Calculated properties

the study of a defect (r2SCAN+rVV10, along one configuration coordinate) run on GaC5NH5I3 in P-1, Zn on Ga's site finished: defect's Huang-Rhys factor = 40.2, room-temperature width of the acceptor's emission band = 0.50 eV